Simulation summary

| Formula | Space group | Case | Functional | Remark | Result | measured |
|---|---|---|---|---|---|---|
| Ti4Rh | R-3m | - | HSE | - | density of states within about 0.2 eV of the Fermi level 0.698 states/eV per atom | - |
| Cu3Te2 | P4mm, #99 | - | r²SCAN | - | permittivity at 633 nm (ε1) 7.4; permittivity at 633 nm (ε2) 2.1 | - |
| R-3m RbHoSe2(0001) on P42/nmc ZrO2(101) | - | - | r2SCAN+rVV10 with HSE06 band edges | 4f levels left out | valence offset (film less substrate) 5.31 eV; conduction offset (film less substrate) 2.18 eV | - |
| Ca4Au3Sb | I4/mmm, #139 | - | r²SCAN | - | elastic constant (C11) 83.9 GPa; elastic constant (C12) 39.9 GPa; elastic constant (C13) 33.8 GPa; elastic constant (C33) 86.8 GPa; elastic constant (C44) 25.4 GPa; elastic constant (C66) 29.1 GPa | - |
| DyMgIn | P-62m | (11-21) surface, ending in 2 In over 2 Dy | r²SCAN | - | work function 3.98 eV | - |
| V2RuRh | Amm2 | - | r²SCAN | - | Curie temperature 89 K; mean field temperature 122 K; Curie Weiss temperature -17 K | - |
| Zr6FeSb2 | P31m | Ta substituting for Zr (14-fold site), 1 in 18 | r2SCAN+SOC | doubtful: it includes the strain energy of another functional's geometry | substitution energy 0.41 eV | - |
| CdZnTeSe | R3m | at 300 K | r2SCAN+rVV10 | - | frequency below which heat is carried (50%) 31 cm-1; frequency below which heat is carried (90%) 72 cm-1 | - |
| ThCr2Si2-type SrRh2As2 | - | +3.6% strain along the [001] axis, no transverse cell relaxation | r²SCAN | - | lowest optical phonon at the zone centre (negative if imaginary) 82.75 cm⁻¹ | - |
| CoSnS | Pmn21 | - | r²SCAN | metallic, and in good metals electrons carry most of the heat | bulk over shear modulus 1.61; longitudinal sound speed 5.53 km/s; transverse sound speed 3.22 km/s; mean sound speed 3.58 km/s; Debye temperature 417 K; minimum lattice thermal conductivity 1.0 W/(m K) | - |
| orthorhombic osmium diboride | - | - | RPBE | - | isotropic shear modulus 164 GPa; isotropic Young's modulus 416 GPa; isotropic Poisson's ratio 0.270; elastic constant C11 520 GPa; elastic constant C12 171 GPa; elastic constant C13 121 GPa | Young's modulus = 410 GPa |
| Li4GaBr5 | P3m1 | - | r2SCAN+rVV10 shifted to the HSE06 gap | - | onset of direct absorption at 1 per μm 3.74 eV; calculated onset above band gap 0.82 eV; onset of direct absorption at 10 per μm 3.83 eV; direct absorption at 589 nm 0.00 per μm; efficiency of an ideal solar cell 0.5 μm thick by direct absorption 0.6 % | - |
| CoPdNi3 | Cm | - | GGA-PBEsol | - | net magnetic moment 0.78 μB per atom | - |
| calcium zirconate | R-3, #148 | - | r²SCAN | - | bulk over shear modulus 2.19; longitudinal sound speed 7.13 km/s; transverse sound speed 3.80 km/s; mean sound speed 4.24 km/s; Debye temperature 528 K; minimum lattice thermal conductivity 1.4 W/(m K) | - |
| Sr2CuO2ClI | I4mm, #107 | (100) face, 9.9 Å thick film | HISS | - | work function 4.84 eV | - |
| MgAg2SnTe4 | C2, #5 | - | v2-sregTM | - | calculated band gap 0.64 eV | - |